LaI₄ (space group P1̄, No. 2)
functional: rev-vdW-DF2
depth of a free layer's highest filled level below the vacuum's: 6.40 eV
net moment of a free layer: 0 μB per nm²
calculated excess of a free layer's least direct gap over its band gap: 0.01 eV
calculated excess of a free layer's band gap over the crystal's: 0.15 eV